First-principles data

## Nb4C2SbAs (#187)
DFT-r2SCAN results
electronic density of states at the Fermi level N(E_F): 0.46 per eV per atom

## CeCd3 (Fm-3m)
DFT-r2SCAN results
electronic density of states at the Fermi level N(E_F): 0.47 per eV per atom